Simulation summary

When rhombohedral graphite (C) [#166] (-2.4% equibiaxial strain in (0001), other strain components zero) is calculated with GFN1-xTB (tight binding), the E_strain is 49.65 meV per atom and the average in-plane stress (tensile positive) is -41.08 GPa.
We ran r2SCAN on K2Li2ThO4 [#12] (-2.25% equibiaxial strain in (001), other strain components zero) and found that its E_strain is 7.619 meV per atom and its average in-plane stress (tensile positive) is -3.584 GPa.